PET-OMat-S (machine-learned potential) gives MgAgP (P4/nmm) a cell volume V of 107.5 Å³ and a number of atoms in the cell of 6.